Fe₃IrPt₂ (space group P4/mmm) / r2SCAN / theoretical band gap in the presence of spin-orbit coupling: 0.00 eV
Ca2YPt9 (space group R-3m) / r2SCAN / theoretical band gap in the presence of spin-orbit coupling: 0.00 eV